r²SCAN predicts that tetragonal Pt₉Mn₂Hf [P4/mmm, tetragonal] has a unit cell dimension a of 3.948 angstrom and a unit-cell edge length c of 11.81 angstrom.